Computed values

Rb2CsNbO4 in I-42m, #121 / PBEsol / formation energy: -2.18 eV per atom